r2SCAN predicts that InNiGe in R3m, no. 160 has a unit-cell volume (hexagonal axes) of 1048 Å³ and a number of atoms in the cell of 63.
PET-OMat-S (machine-learned potential) predicts that LiNiY2Mg in Cmmm, no. 65 has a unit-cell volume of 462.2 Å³ and a number of atoms in the cell of 20.